r2SCAN+rVV10 run on C2H9N4NaO3S (space group P-1) finished: E above hull = 165 meV atom⁻¹, cohesion energy = 3.97 eV/atom, mass per unit volume = 1.65 g/cc